First-principles data

DFT-PBEsol predicts that CdZn2STe2 in I-4m2 has a unit cell volume (12 atoms) of 319.3 Å³.
DFT-r2SCAN gives HfAs in Fm-3m a cell volume V (8 atoms) of 157.4 Å³.
DFT (LDA) predicts that BeCd3Te4 in I-42m has a cell volume V of 476.0 Å³ and a number of atoms in the cell of 16.
rev-vdW-DF2 gives KNa3Pt4As4S8 in P1 a cell volume of 449.0 Å³, a number of formula units Z of 1 and a volume per atom of 22.45 Å³.